DFT results

crystal  symmetry  system  method  relative weight of four-phonon processes in the scattering of heat-conducting phonons at 300 K (r2SCAN Boltzmann transport) [%]  mean free path above which phonons carry half of the heat at 300 K (Boltzmann transport, r²SCAN) [nm]
Sc2GeSe  I41/amd  temperature: 300  r2SCAN  10.0  34.2